HSE gives interstitial Te in CaAgSbTe3 [P21/m] a (2+/0) defect level above the top of the valence band of 0.49 eV, a (2+/0) defect level below the bottom of the conduction band of 0.73 eV, a (0/2-) defect level above the top of the valence band of 0.93 eV and a (0/2-) defect level below the bottom of the conduction band of 0.28 eV.
r²SCAN predicts that Mg6In5Bi [Immm] has an Im ε_inter at ħω = 3 eV of 9.2 and an Im ε_inter at ħω = 5 eV of 1.7.
r²SCAN gives hexagonal Ir3 Zr7 [P6₃mc] a dNN(Zr–Ir) of 2.65 Å.
r2SCAN+rVV10 predicts that Tl7Sb2 [Im-3m] has a C11 of 41.6 GPa, a C12 of 27.4 GPa and a C44 of 11.7 GPa.